First-principles data

a search for hops corrected in HSE06 (with a learned potential, which alone relaxed some or all structures) gives LaPaO4 (space group R-3m) (ion: O, by: vacancy, directions: 1) a migration barrier for O by vacancies along the easiest path, by HSE06 of 0.14 eV.